Cs2AmTe3O12 (space group No. 166) / r²SCAN / 5p-projected electron count per Cs site in the occupied bands: 5.9 / occupied Cs 5p band center relative to the valence band maximum: -6.95 eV / 6d-projected electron count per Am site in the occupied bands: 1.4 / occupied Am 6d band center relative to the valence band maximum: -3.96 eV / 5f-projected electron count per Am site in the occupied bands: 5.9 / occupied Am 5f band center relative to the valence band maximum: -1.06 eV
(100)-oriented half-Heusler ErPtSb surface, top layer half a plane of Pt, then ErSb / r²SCAN / surface relaxation Δz of the outer Pt atoms (relative to the slab center, outward positive): -0.54 Å